Calculated properties

crystal; space group; functional; result
tetragonal VCu₂Zn₃; P4/mmm; DFT-r2SCAN; "energy above the convex hull 0.0 meV per atom; atomization energy per atom 2.93 eV/atom; total DOS at the Fermi energy 0.23 per eV per atom; bare linear specific-heat coefficient γb 3.30 mJ/(mol K²); ρ 8.01 g/cm^3"
orthorhombic SrAg₅Ga₇; Imm2; DFT-r2SCAN; "energy above the convex hull 79 meV per atom; atomization energy per atom 2.88 eV/atom; total DOS at the Fermi energy 0.27 per eV per atom; bare linear specific-heat coefficient γb 8.2 mJ/(mol K²); ρ 7.66 g/cm^3"
hexagonal LuPtP; P6̄m2; DFT-r2SCAN; "energy above the convex hull 0.0 meV per atom; atomization energy per atom 5.88 eV/atom; total DOS at the Fermi energy 0.32 per eV per atom; bare linear specific-heat coefficient γb 2.28 mJ/(mol K²); ρ 12.22 g/cm^3; formation energy E_f calculated with spin–orbit coupling (SOC) -1.406 eV/atom"
monoclinic Zr₂Ta₂C₃; C2/m; DFT-r2SCAN; "energy above the convex hull 7 meV per atom; atomization energy per atom 8.03 eV/atom; total DOS at the Fermi energy 0.29 per eV per atom; bare linear specific-heat coefficient γb 4.76 mJ/(mol K²); ρ 10.09 g/cm^3; formation energy E_f calculated with spin–orbit coupling (SOC) -0.867 eV/atom"
rhombohedral In₃Te; R3̄m; r2SCAN+rVV10; "energy above the convex hull 48 meV per atom; atomization energy per atom 2.78 eV/atom; total DOS at the Fermi energy 0.38 per eV per atom; bare linear specific-heat coefficient γb 3.56 mJ/(mol K²); ρ 6.81 g/cm^3; formation energy E_f calculated with spin–orbit coupling (SOC) -0.169 eV/atom"
tetragonal Sc₂TiZnO; P4/mmm; DFT-r2SCAN; "energy above the convex hull 58 meV per atom; atomization energy per atom 4.82 eV/atom; total DOS at the Fermi energy 0.51 per eV per atom; bare linear specific-heat coefficient γb 6.05 mJ/(mol K²); ρ 4.69 g/cm^3"
hexagonal Hf₂TaMn₃; P6₃/mmc; DFT-r2SCAN; "energy above the convex hull 12 meV per atom; atomization energy per atom 5.19 eV/atom; total DOS at the Fermi energy 0.75 per eV per atom; bare linear specific-heat coefficient γb 10.56 mJ/(mol K²); ρ 11.67 g/cm^3; formation energy E_f calculated with spin–orbit coupling (SOC) -0.140 eV/atom"
orthorhombic AlZr₆N₄; Cmcm; DFT-r2SCAN; "energy above the convex hull 51 meV per atom; atomization energy per atom 6.68 eV/atom; total DOS at the Fermi energy 0.37 per eV per atom; bare linear specific-heat coefficient γb 9.7 mJ/(mol K²); ρ 6.61 g/cm^3"
La4Pd12Si; Im-3m; DFT-r2SCAN; "energy above the convex hull 0.0 meV per atom; atomization energy per atom 4.98 eV/atom; total DOS at the Fermi energy 0.26 per eV per atom; bare linear specific-heat coefficient γb 10.4 mJ/(mol K²); ρ 9.80 g/cm^3"
tetragonal Ti₅TaSb₂; P4̄m2; DFT-r2SCAN; "energy above the convex hull 41 meV per atom; atomization energy per atom 4.95 eV/atom; total DOS at the Fermi energy 0.62 per eV per atom; bare linear specific-heat coefficient γb 11.60 mJ/(mol K²); ρ 7.70 g/cm^3; formation energy E_f calculated with spin–orbit coupling (SOC) -0.387 eV/atom"
tetragonal EuPd₂Sb₂; P4/nmm; DFT-r2SCAN; "energy above the convex hull 0.0 meV per atom; atomization energy per atom 3.94 eV/atom; total DOS at the Fermi energy 0.54 per eV per atom; bare linear specific-heat coefficient γb 6.40 mJ/(mol K²); ρ 8.81 g/cm^3; formation energy E_f calculated with spin–orbit coupling (SOC) -0.837 eV/atom"
Na6CrH8; Fm-3m; DFT-r2SCAN; "energy above the convex hull 45 meV per atom; atomization energy per atom 2.13 eV/atom; total DOS at the Fermi energy 0.05 per eV per atom; bare linear specific-heat coefficient γb 1.6 mJ/(mol K²); ρ 1.61 g/cm^3"
orthorhombic Hf₅ZrZn₆; Immm; DFT-r2SCAN; "energy above the convex hull 17 meV per atom; atomization energy per atom 4.11 eV/atom; total DOS at the Fermi energy 0.22 per eV per atom; bare linear specific-heat coefficient γb 6.1 mJ/(mol K²); ρ 10.73 g/cm^3; formation energy E_f calculated with spin–orbit coupling (SOC) -0.251 eV/atom"
tetragonal La₈Pt₅Au; I4̄; DFT-r2SCAN; "energy above the convex hull 20 meV per atom; atomization energy per atom 5.57 eV/atom; total DOS at the Fermi energy 1.00 per eV per atom; bare linear specific-heat coefficient γb 32.9 mJ/(mol K²); ρ 9.77 g/cm^3; formation energy E_f calculated with spin–orbit coupling (SOC) -1.034 eV/atom"
hexagonal Y₈NiIn₃; P6₃mc; DFT-r2SCAN; "energy above the convex hull 0.0 meV per atom; atomization energy per atom 4.19 eV/atom; total DOS at the Fermi energy 0.54 per eV per atom; bare linear specific-heat coefficient γb 15.2 mJ/(mol K²); ρ 5.60 g/cm^3"
hexagonal Ca₂Zn₆Sn₃; P6̄2m; DFT-r2SCAN; "energy above the convex hull 70 meV per atom; atomization energy per atom 2.35 eV/atom; total DOS at the Fermi energy 0.21 per eV per atom; bare linear specific-heat coefficient γb 5.6 mJ/(mol K²); ρ 5.78 g/cm^3; formation energy E_f calculated with spin–orbit coupling (SOC) -0.282 eV/atom"
hexagonal TiIrAl; P6₃/mmc; DFT-r2SCAN; "energy above the convex hull 106 meV per atom; atomization energy per atom 5.99 eV/atom; total DOS at the Fermi energy 0.47 per eV per atom; bare linear specific-heat coefficient γb 3.33 mJ/(mol K²); ρ 9.96 g/cm^3; formation energy E_f calculated with spin–orbit coupling (SOC) -0.853 eV/atom"
orthorhombic Ti₂NiRh₂; Cmc2₁; DFT-r2SCAN; "energy above the convex hull 114 meV per atom; atomization energy per atom 5.61 eV/atom; total DOS at the Fermi energy 0.55 per eV per atom; bare linear specific-heat coefficient γb 6.45 mJ/(mol K²); ρ 8.51 g/cm^3"
Ti6Mn5Ru; Immm; DFT-r2SCAN; "energy above the convex hull 3 meV per atom; atomization energy per atom 4.46 eV/atom; total DOS at the Fermi energy 0.78 per eV per atom; bare linear specific-heat coefficient γb 22.0 mJ/(mol K²); ρ 6.57 g/cm^3"
tetragonal DyRhIn₅; P4/mmm; DFT-r2SCAN; "energy above the convex hull 0.0 meV per atom; total DOS at the Fermi energy 0.29 per eV per atom; bare linear specific-heat coefficient γb 4.76 mJ/(mol K²); ρ 8.78 g/cm^3"
orthorhombic Y₄RhAl₃; Pmm2; DFT-r2SCAN; "energy above the convex hull 57 meV per atom; atomization energy per atom 4.64 eV/atom; total DOS at the Fermi energy 0.74 per eV per atom; bare linear specific-heat coefficient γb 14.00 mJ/(mol K²); ρ 4.66 g/cm^3"
orthorhombic Pt₃Zn₅; Cmmm; DFT-r2SCAN; "energy above the convex hull 29 meV per atom; atomization energy per atom 3.57 eV/atom; total DOS at the Fermi energy 0.22 per eV per atom; bare linear specific-heat coefficient γb 4.08 mJ/(mol K²); ρ 13.39 g/cm^3; formation energy E_f calculated with spin–orbit coupling (SOC) -0.493 eV/atom"
YNi6Al6; Immm; DFT-r2SCAN; "energy above the convex hull 67 meV per atom; atomization energy per atom 4.72 eV/atom; total DOS at the Fermi energy 0.57 per eV per atom; bare linear specific-heat coefficient γb 17.6 mJ/(mol K²); ρ 5.77 g/cm^3"
tetragonal Mg₂FeRh₄Ge; P4/mmm; DFT-r2SCAN; "energy above the convex hull 13 meV per atom; atomization energy per atom 4.76 eV/atom; total DOS at the Fermi energy 0.20 per eV per atom; bare linear specific-heat coefficient γb 3.84 mJ/(mol K²); ρ 8.83 g/cm^3"
tetragonal ordered ScSb₀.₈As₀.₂; I4/mmm; DFT-r2SCAN; "energy above the convex hull 26 meV per atom; atomization energy per atom 4.51 eV/atom; total DOS at the Fermi energy 0.14 per eV per atom; bare linear specific-heat coefficient γb 0.64 mJ/(mol K²); ρ 5.34 g/cm^3; formation energy E_f calculated with spin–orbit coupling (SOC) -1.191 eV/atom"
tetragonal ordered Mg₀.₅Zn₂.₅Ag₂; P4/mmm; DFT-r2SCAN; "energy above the convex hull 46 meV per atom; atomization energy per atom 2.10 eV/atom; total DOS at the Fermi energy 0.23 per eV per atom; bare linear specific-heat coefficient γb 2.65 mJ/(mol K²); ρ 8.23 g/cm^3"
tetragonal Sr₂Pd₄SnSi₃; P4̄m2; DFT-r2SCAN; "energy above the convex hull 45 meV per atom; atomization energy per atom 4.44 eV/atom; total DOS at the Fermi energy 0.44 per eV per atom; bare linear specific-heat coefficient γb 10.3 mJ/(mol K²); ρ 6.81 g/cm^3; formation energy E_f calculated with spin–orbit coupling (SOC) -0.715 eV/atom"
monoclinic La₃IrC₄; C2/m; DFT-r2SCAN; "energy above the convex hull 4 meV per atom; atomization energy per atom 6.61 eV/atom; total DOS at the Fermi energy 0.20 per eV per atom; bare linear specific-heat coefficient γb 3.76 mJ/(mol K²); ρ 7.56 g/cm^3; formation energy E_f calculated with spin–orbit coupling (SOC) -0.434 eV/atom"
rhombohedral BaCaN; R3m; r2SCAN+rVV10; "energy above the convex hull 49 meV per atom; atomization energy per atom 3.81 eV/atom; total DOS at the Fermi energy 0.33 per eV per atom; bare linear specific-heat coefficient γb 2.37 mJ/(mol K²); ρ 3.71 g/cm^3"
tetragonal CaAgSe₂; P4/mmm; DFT-r2SCAN; "energy above the convex hull 95 meV per atom; atomization energy per atom 3.62 eV/atom; total DOS at the Fermi energy 0.36 per eV per atom; bare linear specific-heat coefficient γb 3.36 mJ/(mol K²); ρ 5.40 g/cm^3"
orthorhombic ordered Cu₇Ge₀.₅Si₀.₅; Amm2; DFT-r2SCAN; "energy above the convex hull 52 meV per atom; atomization energy per atom 3.91 eV/atom; total DOS at the Fermi energy 0.28 per eV per atom; bare linear specific-heat coefficient γb 5.36 mJ/(mol K²); ρ 8.74 g/cm^3"
tetragonal Y₂CuAu₃Al₄; P4̄m2; DFT-r2SCAN; "energy above the convex hull 10 meV per atom; atomization energy per atom 4.39 eV/atom; total DOS at the Fermi energy 0.41 per eV per atom; bare linear specific-heat coefficient γb 9.6 mJ/(mol K²); ρ 8.25 g/cm^3; formation energy E_f calculated with spin–orbit coupling (SOC) -0.745 eV/atom"